Computed values

| formula | space group | functional | result |
|---|---|---|---|
| In2Te5 (diindium pentatelluride) | I4/m, no. 87 | PET-MAD-S 1.6 (machine-learned potential) | unit cell volume 505.5 Å³; number of formula units Z 2 |
| NaVBr6 | F-43m, no. 216 | LDA+U | unit cell volume (Z = 4) 917.2 Å³ |